Task: estimate the r²SCAN+SOC result for N7P3Sr3 (P2/c, monoclinic).
Answer: spin splitting of the valence band 0.00 meV, VB spin-splitting coefficient α 0.00 eV Å, conduction-band spin splitting 0.00 meV and conduction-band spin-splitting coefficient α 0.00 eV Å

Task: estimate the r²SCAN+SOC result for CeI2S2 (P-1, triclinic).
Answer: spin splitting of the valence band 0.00 meV, VB spin-splitting coefficient α 0.00 eV Å, conduction-band spin splitting 0.00 meV and conduction-band spin-splitting coefficient α 0.00 eV Å

Task: estimate the r²SCAN+SOC result for AlNaP2S6 (Fdd2, orthorhombic).
Answer: spin splitting of the valence band 3 meV and conduction-band spin splitting 0.00 meV

Task: estimate the r²SCAN+SOC result for MgO6Pd3 (Cmmm, orthorhombic).
Answer: spin splitting of the valence band 0.00 meV, VB spin-splitting coefficient α 0.00 eV Å, conduction-band spin splitting 0.00 meV and conduction-band spin-splitting coefficient α 0.00 eV Å

Q: What does r²SCAN+SOC give for CuO3PbY (Cmcm, orthorhombic)?
A: The spin splitting of the valence band is 0.00 meV, the VB spin-splitting coefficient α is 0.00 eV Å, the conduction-band spin splitting is 0.00 meV and the conduction-band spin-splitting coefficient α is 0.00 eV Å.

Q: What does r²SCAN+SOC give for BrF2Tl3 (P2_1/m, monoclinic)?
A: The spin splitting of the valence band is 0.00 meV, the VB spin-splitting coefficient α is 0.00 eV Å, the conduction-band spin splitting is 0.00 meV and the conduction-band spin-splitting coefficient α is 0.00 eV Å.

Q: What does r²SCAN+SOC give for SrSnO3 (P4/mbm)?
A: The spin splitting of the valence band is 0.00 meV, the VB spin-splitting coefficient α is 0.00 eV Å, the conduction-band spin splitting is 0.00 meV and the conduction-band spin-splitting coefficient α is 0.00 eV Å.

Task: estimate the r²SCAN+SOC result for In6O9PtSi2 (Fm-3m, cubic).
Answer: spin splitting of the valence band 0.00 meV, VB spin-splitting coefficient α 0.00 eV Å, conduction-band spin splitting 0.00 meV and conduction-band spin-splitting coefficient α 0.00 eV Å

Q: What does r²SCAN+SOC give for BrNa6O5V (F-43m, cubic)?
A: The spin splitting of the valence band is 9 meV and the conduction-band spin splitting is 0.00 meV.

Q: What does r²SCAN+SOC give for C8H16Br2S2Se (C2/c, monoclinic)?
A: The spin splitting of the valence band is 0.00 meV, the VB spin-splitting coefficient α is 0.00 eV Å, the conduction-band spin splitting is 0.00 meV and the conduction-band spin-splitting coefficient α is 0.00 eV Å.

Q: What does r²SCAN+SOC give for Fr4RbBr5 (Immm)?
A: The spin splitting of the valence band is 0.00 meV, the VB spin-splitting coefficient α is 0.00 eV Å, the conduction-band spin splitting is 0.00 meV and the conduction-band spin-splitting coefficient α is 0.00 eV Å.

Task: estimate the r²SCAN+SOC result for IPoY (Pmmn, orthorhombic).
Answer: spin splitting of the valence band 0.00 meV, VB spin-splitting coefficient α 0.00 eV Å, conduction-band spin splitting 0.00 meV and conduction-band spin-splitting coefficient α 0.00 eV Å